First-principles data

Crystal	Symmetry	Case	Functional	Result
gallium aluminum nitride (GaAlN2)	R3m, #160	under 6 GPa pressure	evGW0@r²SCAN	theoretical Eg^dir 4.755 eV
radium oxide (RaO)	P63/mmc, #194	-	HSE06	theoretical Eg^dir 3.481 eV; modulus of rigidity (Hill average) 26.10 GPa; polycrystalline Young's modulus (Hill) 69.19 GPa; total energy with respect to the NaCl-type structure 14.00 meV atom⁻¹; Poisson's ratio (Hill) 0.326; vL (polycrystal) 3.360 km/s